DFT results

Compound  Space group  Case  Functional  Result
orthorhombic RbLiY2Se4 (rubidium lithium yttrium selenide)  Cmcm  -  r²SCAN+rVV10  calculated energy band gap 1.91 eV
tetragonal Zr4CoSi (zirconium cobalt silicide)  P4/mcc  -  r2SCAN meta-GGA  unscreened intraband plasma energy 2.56 eV; minimum unscreened plasma energy over polarizations 2.29 eV; lowest-energy plasmon 16.92 eV; plasmonic figure of merit −ε′/ε″ at 633 nm 0.10; total solar absorptance of an opaque surface 41 %; visible light transmittance of a 10 nm film 23 %
orthorhombic Cu23O12 (copper oxide)  P222  -  r2SCAN meta-GGA  V/N 12.5 Å^3/atom
rhombohedral CsOsBr6 (cesium osmium bromide)  R-3m  at 1 GPa  vdW-DF2  V/N 36.3 Å^3/atom